[DFT (r2SCAN)] Hf3CrN5 (No. 63): calculated density = 10.86 g/cc, energy relative to the most stable decomposition products = 7 meV atom⁻¹, atomisation energy per atom = 6.81 eV atom⁻¹
[PET-MAD-S 1.6 (machine-learned potential)] Ga2ZnGeN4 (No. 6): E_f = -0.48 eV atom⁻¹
[r²SCAN+U+rVV10] Cs3FeBr5 (I4/mcm): average Bader charge of Cs = 0.84 e, average Bader charge of Fe = 1.18 e, average Bader charge of Br = -0.74 e
[DFT (r2SCAN)] BaHfB2O6 (No. 167): second-order elastic constant C11 = 243 GPa, second-order elastic constant C12 = 78.2 GPa, second-order elastic constant C13 = 70.3 GPa, second-order elastic constant C33 = 91.2 GPa, second-order elastic constant C44 = 17.9 GPa, second-order elastic constant C14 = -7.4 GPa
[hybrid DFT (HSE06)] MgS (No. 136): calculated density = 1.981 g/cc, average nearest-neighbor distance = 2.430 angstrom, lattice parameter along the a axis = 6.827 angstrom, cell parameter along the c axis = 4.055 angstrom, ⟨dNN⟩ (Mg site, 4-fold coordination) = 2.449 angstrom [experiment: MgS (cubic, Fm-3m): density = 2.68 g/cm³ (298 K)]
[DFT (r2SCAN)] SiS, neutral S-site vacancy (V_S) in a sheet, 48 atoms per supercell: thickness between the outermost atoms = 4.209 angstrom, mean radial displacement of the defect's first coordination shell (positive outward) = -0.190 angstrom, displacement d_max of the most displaced host atom = 0.389 angstrom
[hybrid DFT (HSE06)] Li2Ti3Fe2Co2Ge3 (Imm2): theoretical band gap = 1.24 eV
[DFT (r2SCAN)] NiFe2 (No. 139): net magnetic moment μ = 2.09 Bohr magnetons per atom
[DFT (r2SCAN)] IrLaSr2O6 (No. 12): modulus of the lanthanum nuclear quadrupole coupling e²Qq/h = 44.1 MHz, maximum lanthanum nuclear quadrupole resonance (NQR) frequency = 9.11 MHz
[MACE-MPA-0 (machine-learned potential)] CuGdOSe (No. 129): atomic volume = 17.2 Å^3/atom
[DFT (r2SCAN)] Ga2Au2Sr (No. 129): calculated density = 9.66 g/cc, energy relative to the most stable decomposition products = -20 meV atom⁻¹, atomisation energy per atom = 3.49 eV atom⁻¹, Fermi-level density of states = 0.41 per eV per atom
[DFT (r2SCAN)] In3AgBa3 (No. 12): atomic volume = 36.6 Å^3/atom
[DFT (r2SCAN)] RuNiS4 (No. 14): electric field gradient Vzz at Ni = -2.09 ×10²¹ V/m², EFG asymmetry (Ni) = 0.25, modulus of the nickel nuclear quadrupole coupling e²Qq/h = 8.18 MHz, maximum nickel nuclear quadrupole resonance (NQR) frequency = 4.13 MHz, electric field gradient Vzz at Ru = -3.84 ×10²¹ V/m², EFG asymmetry (Ru) = 0.18
[DFT (r2SCAN)] Tc3U2Si5 (No. 128): n(Si 3p) per atom summed over filled states = 2.6, Si 3p-band center vs. EF (occupied states) = -3.79 eV
[DFT (r2SCAN)] ordered Ga0.8Al0.2P0.4As0.6 (No. 44), -2.4% biaxial strain parallel to (010): average electron effective mass = 0.36 mₑ
[DFT (r2SCAN)] SnRhZr (No. 189), (11-21) surface, top layer a half-occupied layer of Rh, then Sn: vacuum work function = 4.39 eV
[HSE06+D3] IrBi2Se5 (No. 12): atomic volume = 24.3 Å^3/atom
[DFT (r2SCAN)] Zr2Ni2Cu (P4/mbm): n(Zr 4d) per atom summed over filled states = 3.2, Zr 4d-band center vs. EF (occupied states) = -2.43 eV, n(Ni 3d) per atom summed over filled states = 8.8, Ni 3d-band center vs. EF (occupied states) = -2.39 eV, n(Cu 3d) per atom summed over filled states = 9.7, Cu 3d-band center vs. EF (occupied states) = -2.94 eV
[DFT (r2SCAN)] PtCaS3 (No. 194): theoretical minimum vertical band gap = 0.959 eV
[SOGGA] Pt2LaSrP2 (No. 164): E_f = -1.25 eV atom⁻¹
[DFT (r2SCAN)] SrCuScS3 (Cmcm): electron–LO-phonon coupling constant αe = 1.60, conduction-band polaron binding energy = 58 meV, electron polaron effective mass = 1.1 mₑ, hole–LO-phonon Fröhlich coupling αh = 1.61, binding energy E_pol of a hole polaron = 58 meV, h⁺ polaron eff. mass = 0.99 mₑ
[GW (G₀W₀@PBE)] wurtzite BeO (P63mc): theoretical minimum vertical band gap = 10.38 eV [experiment: band gap = 10.5 eV]
[DFT (r2SCAN)] Al3TmC3 (No. 194): minimum aluminum–carbon bond distance d_min = 1.96 angstrom, minimum thulium–carbon bond distance d_min = 2.51 angstrom
[hybrid DFT (HSE06)] GaLiSSe (No. 24), -2% biaxial strain parallel to (010): theoretical band gap = 3.72 eV